DFT results

According to GGA-PBEsol, CoPt<sub>2</sub>Ni<sub>2</sub> in R3m, No. 160 has a conventional cell volume (hexagonal axes) of 188.7 Å³, a number of formula units Z of 3 and a volume per atom of 12.58 Å³. At the GGA-PBEsol level, ordered Cd<sub>0.8</sub>Hg<sub>0.2</sub>S<sub>0.4</sub>Se<sub>0.6</sub> in Cm, No. 8 shows a volume of the unit cell of 539.0 Å³, a number of atoms in the cell of 20 and a volume per atom of 26.95 Å³. At the GGA-PBEsol level, Au2CuIn in Pmmn shows a unit cell volume of 132.9 Å³ and a number of atoms in the cell of 8. At the LDA level, Ga2Al3P3As2 in Cm shows a unit cell volume (20 atoms) of 416.5 Å³. At the LDA level, L12 Ni<sub>3</sub>Ge shows a cell volume of 42.51 Å³ and a number of formula units Z of 1. At the r²SCAN+rVV10 level, Li<sub>3</sub>Ba<sub>3</sub>Lu<sub>2</sub>ScO<sub>9</sub> in C222<sub>1</sub>, No. 20 shows a unit cell volume (72 atoms) of 976.3 Å³. According to r²SCAN+rVV10, Pb<sub>3</sub>O<sub>2</sub> in Pmmn, No. 59 has a volume of the conventional unit cell of 1759 Å³, a number of formula units Z of 16 and a volume per atom of 21.99 Å³. At the r²SCAN+rVV10 level, ZrBrCl in P2<sub>1</sub>/m, No. 11 shows a unit cell volume of 143.5 Å³ and a number of formula units Z of 2. At the GGA-PBEsol level, Ge<sub>2</sub>SnTe<sub>4</sub> in C2/m, No. 12 shows a unit-cell volume (Z = 2) of 406.0 Å³ and a volume per atom of 29.00 Å³. At the PET-OMAD-S (machine-learned potential) level, Zn<sub>7</sub>SeTe<sub>6</sub> in R3m, No. 160 shows a volume of the unit cell (hexagonal axes) of 1142 Å³ and a number of formula units Z of 3. According to MACE-MPA-0 (machine-learned potential), AgAlSnS<sub>4</sub> in I-4, No. 82 has a cell volume V of 345.6 Å³ and a number of atoms in the cell of 14. According to r²SCAN+U, Tl2MoSiF6 in Fm-3m has a unit cell volume of 730.0 Å³, a number of atoms in the cell of 40 and a volume per atom of 18.25 Å³.